First-principles data

Compound	Symmetry	Theory	vF [10⁵ m/s]
ScHf2Si2	P4/mbm	DFT (r2SCAN)	2.90
Y2Rh3Ga intermetallic	No. 166	DFT (r2SCAN)	4.84